Mn6GePo4 (I4/mmm, #139) was studied in r2SCANh, where its band gap by r2SCANh equals 1.12 eV and its excess of the least direct gap over the band gap by r2SCANh equals 0.17 eV.